Simulation summary

formula  symmetry  functional  result
Al1 Ga2 N2 P1  Cm  PET-OMAD-S (machine-learned potential)  unit-cell volume 162.6 Å³; number of atoms in the cell 12; volume per atom 13.55 Å³
Cl2 Hg2 O1  P-1  r2SCAN+D4  unit-cell volume 233.2 Å³; number of atoms in the cell 10